Calculated properties

crystal  space group  theory  result
PbMn2SnO6  R3  r2SCAN+U  cell volume per atom 12.2 Å³ per atom
GeLa2Pd3  Fmmm  DFT-r2SCAN  CIE L* 74; a* (CIELAB colour) 4; b* -1; metric chroma C*_ab 4